Computed values

DFT-PBEsol run on PtRh₂ScB (P4/mmm, #123), constrained to the ScRh₂NiB lattice finished: lowest optical phonon at the zone centre (negative if imaginary) = -44.68 cm⁻¹
r2SCAN+U run on Ba₂MnAs₂O₈ (P1̄, #2) finished: magnetic moment = 0.00 μB/atom
r2SCAN+rVV10 run on C₂₁H₂₃NO₅S (P1, #1) finished: electron mass (along a) = 4.2 m_e
DFT-r2SCAN run on Rb₂MoO₆Se (Pnma, #62), T = 300 K finished: frequency below which heat is carried (90%) = 749 cm-1
DFT-r2SCAN run on V₃BiO₉ (C222₁, #20) finished: field gradient Vzz (Bi) = 18.6 ×10²¹ V/m², field gradient's asymmetry (Bi) = 0.89, quadrupole coupling size (Bi) = 190 MHz, highest NQR line (Bi) = 29.5 MHz
DFT-r2SCAN run on Al₃Ga₄AuLa₂ (P4̄m2, #115) finished: electrons per atom (filled shells, Ga 4s) = 1.0, band centre from the Fermi level (filled shells, Ga 4s) = -7.10 eV, electrons per atom (filled shells, Ga 4p) = 2.3, band centre from the Fermi level (filled shells, Ga 4p) = -3.41 eV, electrons per atom (filled shells, Al 3p) = 2.0, band centre from the Fermi level (filled shells, Al 3p) = -3.89 eV
r2SCAN+rVV10 run on OsReTi₂ (Fm3̄m, #225) finished: formation energy = -0.62 eV/atom
r2SCAN+U on a learned potential's paths run on VLaO₃ (P2₁/c, #14), Vac_O migration, ion charge: -2, path: the easiest finished: migration barrier = 0.52 eV
r2SCAN+U run on CoAg₂F₆ (P4₂/mnm, #136) finished: electrons per atom (filled shells, Ag 4d) = 9.6, band centre from the Fermi level (filled shells, Ag 4d) = -1.88 eV, electrons per atom (filled shells, Co 3d) = 6.6, band centre from the Fermi level (filled shells, Co 3d) = -5.78 eV, electrons per atom (filled shells, F 2p) = 5.7, band centre from the Fermi level (filled shells, F 2p) = -4.09 eV
r2SCAN+U run on Co₂La₂O₇ (I4̄, #82) finished: electrons per atom (filled shells, La 5d) = 1.1, band centre from the valence band top (filled shells, La 5d) = -2.75 eV, electrons per atom (filled shells, La 4f) = 0.2, band centre from the valence band top (filled shells, La 4f) = -1.81 eV, electrons per atom (filled shells, Co 3d) = 6.8, band centre from the valence band top (filled shells, Co 3d) = -4.41 eV
DFT-r2SCAN run on AlAgP₂S₆ (Fdd2, #43) finished: static dielectric constant = 9.7
DFT-HSE06 run on SnZnAg₂S₄ (Pc, #7), ε_biax = +1.5% in the (001) plane, all other strains zero finished: lowest optical phonon at the zone centre (negative if imaginary) = 38.36 cm⁻¹
DFT-r2SCAN run on Re₃K₂Se₆ (C2/c, #15) finished: calculated band gap = 1.41 eV
r2SCAN+rVV10 run on Bi₂Pb₂Te₅(101̄0) surface (P3̄m1, #164), terminated by Te (out of BiTe₂), with BiTe (out of BiTe₂) and Pb₂Te beneath finished: surface energy = 0.49 J/m2
DFT-r2SCAN run on MnZr₆S₂ (P6̄2m, #189) finished: field gradient Vzz (Mn) = 0.67 ×10²¹ V/m², field gradient's asymmetry (Mn) = 0.78, quadrupole coupling size (Mn) = 5.31 MHz, highest NQR line (Mn) = 1.46 MHz, field gradient Vzz (S) = -1.53 ×10²¹ V/m², field gradient's asymmetry (S) = 0.09
DFT-r2SCAN run on Y3Pd4Zn2 (C2/m) finished: resistivity times mean free path along worst axis = 22.7 ×10⁻¹⁶ Ω m²
r2SCAN+rVV10 run on C₂H₆ONCl (P2₁/m, #11) finished: electron mass (along c) = 2.2 m_e, electron mass (along b) = 2.2 m_e, electron mass (normal to the bc plane) = 16 m_e
mBEEF run on WTi₃N₂ (Imm2, #44) (remark: doubtful: it includes the strain energy of another functional's geometry) finished: formation energy = -1.04 eV/atom
DFT-PBEsol run on hexagonal close-packed Tm finished: longitudinal speed of sound = 3.07 km/s, transverse speed of sound = 1.84 km/s, Debye temperature = 197 K [experiment: longitudinal speed of sound = 3.009 km/s (293 K), transverse speed of sound = 1.809 km/s (293 K), Debye temperature = 200 K]
r2SCAN+U run on Tc₂NiTlO₈ (C2/m, #12) finished: magnetisation = 0.059 T, spin polarisation at Fermi level = -100 %
DFT-r2SCAN run on CdP₂ (I4₁22, #98) finished: bulk over shear modulus = 1.85, longitudinal sound speed = 4.60 km/s, transverse sound speed = 2.58 km/s, mean sound speed = 2.87 km/s, Debye temperature = 303 K, minimum lattice thermal conductivity = 0.68 W/(m K)
r2SCAN+rVV10 run on TcHgBr₄ (P1̄, #2) finished: energy above hull = 25 meV/atom, cohesive energy = 2.71 eV/atom, density = 5.72 g/cm³, formation energy with spin-orbit coupling = -0.486 eV/atom
r2SCAN+rVV10 run on Zr3TiS8 (R-3m) finished: energy above hull = 26 meV/atom, cohesive energy = 5.66 eV/atom, density = 3.54 g/cm³
DFT-PBEsol run on Pb₃GeHg₂Te₆ (Cmmm, #65) finished: volume = 29.9 Å³/atom